With LDA, we obtain for monoclinic YClBr2 (C2/m) a unit cell volume (16 atoms) of 500.7 Å³.

Calculations on ZrMnP (Pnma) with r2SCAN yield a unit cell volume of 177.7 Å³ and a number of formula units Z of 4.

With PBE, we obtain for triclinic Al5AsP2Sb2 (P1) a unit cell volume of 247.5 Å³ and a number of atoms in the cell of 10.

With PET-MAD-S 1.6 (machine-learned potential), we obtain for rhombohedral Pb2CdSn2S5 (R-3m) a unit cell volume (hexagonal axes) of 737.5 Å³, a number of atoms in the cell of 30 and a volume per atom of 24.58 Å³.